DFT results

Formula	Symmetry	System	Theory	Remark	Result
C1 Ge1 Ta3	Cmcm	-	r2SCAN	-	elastic constant C44 105 GPa; elastic constant C55 141 GPa; elastic constant C66 173 GPa
kesterite Ag2ZnGeS4	-	vacancy on the Ag sublattice, multiplicity 2, Wyckoff letter c, fractional position 0, 0.5, 0.25	HSE06	-	charge-state transition level (+1/0) referenced to the VBM 0.05 eV; charge-state transition level (+1/0) under the CBM 2.11 eV; charge-state transition level (0/-1) referenced to the VBM 0.12 eV; charge-state transition level (0/-1) under the CBM 2.04 eV
Pd1 S2 Si1 Te1	C2/m	-	r2SCAN+rVV10	-	average electron effective mass 0.41 m_e
TaIrZn	P-62m	-	r2SCAN	-	size of the Zn NMR quadrupolar coupling CQ 9.80 MHz; highest NQR transition frequency for Zn 2.78 MHz
amorphous-SiO2/mostly crystalline HfO2 interface with an oxide layer of Ag and Dy in a 50:50 ratio	-	-	r2SCAN	a learned potential made the glass	threshold voltage shift ΔVth -0.834 V; additional thickness 2.237 Å; relative energy per cation (crystalline oxide = 0) 0.006 eV
Pb6 S1 Te5	C2/m	-	HSE06	doubtful	average electron effective mass 0.14 m_e
As2 Cd2 P1 Sb1 Si2	C2	-1% uniaxial strain parallel to [010]	PBEsol	-	lowest zone-center optical phonon frequency (negative if imaginary) 43.79 cm^-1
I-42d AgAlTe2(101) on I-42d AgGaTe2(101), fit 2	-	-	r2SCAN+rVV10	-	ideal work of separation 0.92 J m⁻²; shortest interatomic distance across the interface 2.61 Å; interface dipole potential step 0.16 eV
C7H8Cl3N4ORe	P-1	-	r2SCAN with spin–orbit coupling	-	valence-band spin-splitting energy 0.00 meV; coefficient α of the SOC-induced valence-band spin splitting 0.00 eV Å; conduction-band spin splitting Δc 0.00 meV; spin-splitting strength α in the conduction band 0.00 eV Å
C7H3Br2NO	P-1	-	r2SCAN+rVV10	-	E_hull 332 meV per atom; cohesive energy 5.13 eV per atom; density ρ 2.45 g/cc
Al2 K1 Na1 Sb8	P21/m	-	r2SCAN+rVV10	-	average volume per atom 31.6 Å³ per atom
Hg1 In4 P4 S1	R3m	-	r2SCAN	-	refractive index for light polarized perpendicular to the c axis 3.065; index of refraction for c-polarized light 3.108
V4O3F5	Cm	-	r2SCAN+U shifted to the HSE06 gap	-	long-wavelength index of refraction 2.84; ε∞ 8.05; index of refraction at 589 nm 1.61; double refraction at long wavelengths 2.079; birefringence at a wavelength of 589 nm 2.129; E_onset (direct absorption, α = 1/μm) 1.10 eV
TaNi3(010) (Pmmn) on top of BAs(110) (F-43m)	-	-	r2SCAN+rVV10 with HSE06 band edges	this method failed a lab check: a barrier's change between two metals on one substrate	barrier height ΦBn 1.40 eV; barrier height ΦBp 0.357 eV
Ba1 K2 Np1 O5	Immm	-	r2SCAN	-	calculated band gap 2.02 eV
Ag1 Sn1 Y1	P63mc	-	r2SCAN	-	Sn 5p orbital occupancy per atom 3.3; tin 5p band centre (filled states only, Fermi level at zero) -2.64 eV